PET-MAD-S 1.6 (machine-learned potential) gives ordered Ca0.5Sr0.5F2 [R-3m] a unit cell volume (hexagonal axes) of 267.5 Å³ and a number of atoms in the cell of 18.
r2SCAN+SOC gives In2BiS [P4/mmm] a volume of the conventional unit cell of 107.7 Å³, a number of formula units Z of 1 and a volume per atom of 26.93 Å³.
SG4 predicts that ordered Cs0.5Rb0.5Cu2Cl2I [Pm] has a unit cell volume (12 atoms) of 333.0 Å³.
MACE-MPA-0 (machine-learned potential) gives L12 LaSn3 [Pm-3m] a volume of the unit cell (Z = 1) of 110.6 Å³ and a volume per atom of 27.65 Å³.